{"formula": "SrAgP", "sg": "P63/mmc", "case": "(0001) surface, ending in half a plane of Sr over AgP", "xc": "DFT-r2SCAN", "remark": "The ionisation energy lies outside the usual range, so it may be wrong", "outer atoms move out from slab middle (Sr) [Å]": -0.39}
{"formula": "cubic perovskite OsBaO3", "case": "substitutional ruthenium on the osmium site, site fraction 1/7", "xc": "HISS", "net spin moment of the cell [μB]": 14, "largest spin moment on one atom [μB]": 1.300}
{"formula": "Ba2PI", "sg": "R-3m", "case": "(10-14) surface", "xc": "DFT-r2SCAN", "surface energy [J/m²]": 0.3}
{"formula": "Sr2YRh4Sb3", "sg": "P-4m2", "case": "neutral Sr-on-Rh antisite (site 3 of 3), 30-atom cell", "xc": "HISS", "remark": "doubtful: the average over energy may be far from the value at the Fermi level itself, and can even change the other way", "density of states within about 0.4 eV of the Fermi level [states/eV per atom]": 0.376}
{"formula": "C7H7N3O2", "sg": "Pc", "xc": "r2SCAN+rVV10", "mean Bader basin volume (C) [Å³]": 9.8, "mean Bader basin volume (H) [Å³]": 5.0, "mean Bader basin volume (O) [Å³]": 16.0, "mean Bader basin volume (N) [Å³]": 12.1}
{"formula": "tungstenite (tungsten disulphide)", "sg": "#194", "case": "substitutional carbon on the sulfur site complexed with substitutional carbon on the sulfur site", "xc": "DFT-HSE06", "net spin moment (charge 0) [μB]": 0, "net spin moment (charge -1) [μB]": 1, "net spin moment (charge -2) [μB]": 0}
{"formula": "EuOF", "sg": "P4/nmm", "xc": "DFT-HSE06", "calculated band gap [eV]": 3.0}
{"formula": "Nb3SiC", "sg": "#63", "xc": "DFT-r2SCAN", "rms displacement at 298 K (Nb, a) [Å]": 0.053, "rms displacement at 298 K (Nb, b) [Å]": 0.058, "rms displacement at 298 K (Nb, c) [Å]": 0.054, "rms displacement at 298 K (Si, a) [Å]": 0.059, "rms displacement at 298 K (Si, b) [Å]": 0.066, "rms displacement at 298 K (Si, c) [Å]": 0.060}
{"formula": "ordered InP0.2Sb0.8", "sg": "#160", "case": "ε_biax = -3% in the (0001) plane", "xc": "HISS", "volume [Å³ per atom]": 31}
{"formula": "Zr2Pt2GaBi", "sg": "I-42d", "xc": "TASK", "calculated smallest direct gap [eV]": 1.307}
{"formula": "InB3Sb2As2", "sg": "#38", "xc": "DFT-r2SCAN", "remark": "without LO-TO splitting", "highest zone-center phonon frequency [cm⁻¹]": 609}
{"formula": "SnBe2GeP4", "sg": "#82", "case": "substitutional aluminum on the germanium site, at the chemical potential limit most favorable to the defect", "xc": "r2SCAN with HSE06 band edges", "formation energy with Fermi level at valence band top (charge 0) [eV]": 0.76, "formation energy with Fermi level at valence band top (charge -1) [eV]": 0.80}
{"formula": "BiMn2Cl8", "sg": "P-1", "xc": "r2SCAN+U+rVV10", "exfoliation energy [meV/Å²]": 9.6, "exfoliation energy [meV/atom]": 41, "exfoliation energy from a better stacking [meV/Å²]": 10.5}
{"formula": "CrPtLaO6", "sg": "#163", "xc": "DFT-r2SCAN", "field gradient Vzz (La) [×10²¹ V/m²]": -4.59, "field gradient's asymmetry (La)": 0.00, "quadrupole coupling size (La) [MHz]": 22.9, "highest NQR line (La) [MHz]": 4.90, "field gradient Vzz (Cr) [×10²¹ V/m²]": -5.84, "field gradient's asymmetry (Cr)": 0.00}
{"formula": "InAs(100) grown on ZnGa2Te4(100)", "xc": "r2SCAN+rVV10 with HSE06 band edges", "valence offset (film less substrate) [eV]": -0.03, "conduction offset (film less substrate) [eV]": -1.27}
{"formula": "SrSnS2", "sg": "P21/m", "case": "(010) surface, 10.4 Å film", "xc": "HSE12s", "surface ionization energy [eV]": 4.0}
{"formula": "AlBa4Si3", "sg": "#25", "xc": "DFT-r2SCAN", "elastic constant (C44) [GPa]": 18.7, "elastic constant (C55) [GPa]": 10.6, "elastic constant (C66) [GPa]": 36.7}
{"formula": "Ti4Al3Cs3SiO16 (110)", "sg": "#111", "xc": "DFT-r2SCAN", "surface energy [J/m²]": 1.0}
{"formula": "Au2Nb2Ta3", "sg": "#2", "xc": "DFT-r2SCAN", "colour CIELAB (L*)": 83, "colour CIELAB (a*)": 0.00, "colour CIELAB (b*)": 6, "colour CIELAB (C*)": 6}
{"formula": "Be8MgC3N2 (01-12)", "sg": "#164", "xc": "DFT-r2SCAN", "surface ionization energy [eV]": 3.3}
{"formula": "BaGaF5", "sg": "P212121", "case": "Si on Ga's site", "xc": "r2SCAN with HSE06 band edges", "remark": "further charges may be stable", "zero phonon line (hole capture at charge 0) [eV]": 6.50, "relaxation energy (hole capture at charge 0) [eV]": 2.69, "mean phonon energy (hole capture at charge 0) [meV]": 45, "lower bound on the Huang Rhys factor (hole capture at charge 0)": 59.8, "classical barrier to nonradiative capture (hole capture at charge 0) [eV]": 1.34, "emission peak if radiative (hole capture at charge 0) [eV]": 3.80}
{"formula": "IrMg2BiO8", "sg": "#65", "case": "calculated at 300 K", "xc": "DFT-r2SCAN", "lattice thermal conductivity (a) [W/(m K)]": 10, "lattice thermal conductivity (b) [W/(m K)]": 8.8, "lattice thermal conductivity (c) [W/(m K)]": 19}
{"formula": "Sc4HfRu", "sg": "P4/mmm", "xc": "DFT-r2SCAN", "absorption of a small sphere in water (400 to 700 nm) [μm²/μm³]": 19, "absorption of a small sphere in water (700 to 1350 nm) [μm²/μm³]": 5.4}
{"formula": "Ca2SF2", "sg": "P-3m1", "case": "at 300 K", "xc": "DFT-r2SCAN", "lattice thermal conductivity [W/(m K)]": 6.6, "isotopically pure lattice thermal conductivity [W/(m K)]": 6.7, "lattice thermal conductivity in 100 nm grains [W/(m K)]": 5.2, "lattice thermal diffusivity [mm²/s]": 3.1, "isochoric heat capacity [MJ/(m³ K)]": 2.16, "heat capacity weighted anharmonic linewidth percent of frequency": 2.2}